First-principles data

BaSr2PbO (#123), start: HSE06 | G0W0@HSE06 with spin-orbit coupling | margin of the class by G0W0 0.01 eV